r2SCAN+rVV10 gives C5H5NBrCl [P21/m] a total magnetic moment per atom of 0.00 μ_B/atom. DFT (r2SCAN) predicts that Li4AlNbO6 [C2] has a total magnetic moment per atom of 0.00 μ_B/atom. DFT-PBE gives Rb2TlSn4 [I4mm] a total magnetic moment per atom of 0.00 μ_B/atom. vdW-DF3-opt2 gives ZrAsTe [Immm] a total magnetic moment per atom of 0.00 μ_B/atom. DFT (r2SCAN) predicts that RaCaPb2F8 [P4/mmm] has a total magnetic moment per atom of 0.00 μ_B/atom. r2SCAN+rVV10 gives strontium dibromide [Pnnm] a total magnetic moment per atom of 0.00 μ_B/atom. DFT (r2SCAN) gives Ba6Zn5Al2Si7 [P3m1] a total magnetic moment per atom of 0.00 μ_B/atom. DFT (r2SCAN) gives ScCuAl [Cmcm] a total magnetic moment per atom of 0.00 μ_B/atom. r2SCAN+rVV10 gives LiAlP2S6 [P-31c] a total magnetic moment per atom of 0.00 μ_B/atom. r2SCAN+rVV10 gives K3VTe2S2 [Fmm2] a total magnetic moment per atom of 0.00 μ_B/atom. DFT (r2SCAN) gives cadmium(II) phosphate [R-3m] a total magnetic moment per atom of 0.00 μ_B/atom. DFT-PBE gives Mg4Ag7Ga5 [P-43m] a total magnetic moment per atom of 0.00 μ_B/atom. DFT (r2SCAN) predicts that Mg2PI [R-3m] has a total magnetic moment per atom of 0.00 μ_B/atom. DFT (r2SCAN) predicts that CoGa10 [P4/mmm] has a total magnetic moment per atom of 0.00 μ_B/atom. DFT-PBEsol predicts that LuBi(BO3)2 [Pc] has a total magnetic moment per atom of 0.00 μ_B/atom. DFT (r2SCAN) gives LiSn3 [Cmce] a total magnetic moment per atom of 0.00 μ_B/atom. DFT (r2SCAN) gives Na5Ir2(HF2)F10 [C2] a total magnetic moment per atom of 0.00 μ_B/atom. DFT (r2SCAN) predicts that LiScSnO4 [Imma] has a total magnetic moment per atom of 0.00 μ_B/atom. DFT (r2SCAN) gives stannite-type Cu2FeGeSe4 a total magnetic moment per atom of 0.00 μ_B/atom. DFT (r2SCAN) predicts that Ra2MnReO6 [R-3m] has a total magnetic moment per atom of 0.20 μ_B/atom. optB86b-vdW predicts that calcium carbonate [R32] has a total magnetic moment per atom of 0.00 μ_B/atom. DFT-PBE gives A15 trichromium silicide a total magnetic moment per atom of 0.00 μ_B/atom. DFT-PBE predicts that YbAgSb [Pnma] has a total magnetic moment per atom of 0.00 μ_B/atom. DFT (r2SCAN) predicts that B3O4F [P21/c] has a total magnetic moment per atom of 0.00 μ_B/atom. DFT (r2SCAN) gives Ga4Al2O9 [C2/m] a total magnetic moment per atom of 0.00 μ_B/atom. r2SCAN+U predicts that Cr3TiO4 [Cmmm] (remark: the magnetic order is undecided) has a total magnetic moment per atom of 0.25 μ_B/atom. DFT (r2SCAN) predicts that cubic PMW has a total magnetic moment per atom of 0.00 μ_B/atom. DFT (r2SCAN) predicts that cobalt(IV) oxide [Pa-3] has a total magnetic moment per atom of 0.33 μ_B/atom. r2SCAN+rVV10 predicts that RbTiCl3 [Cmcm] has a total magnetic moment per atom of 0.00 μ_B/atom. DFT (r2SCAN) predicts that Na2YInO4 [C2/m] has a total magnetic moment per atom of 0.00 μ_B/atom. r2SCAN+rVV10 predicts that NbI2 [F-43m] has a total magnetic moment per atom of 0.00 μ_B/atom. r2SCAN+D3 gives strontium disulfide [I4/mcm] a total magnetic moment per atom of 0.00 μ_B/atom.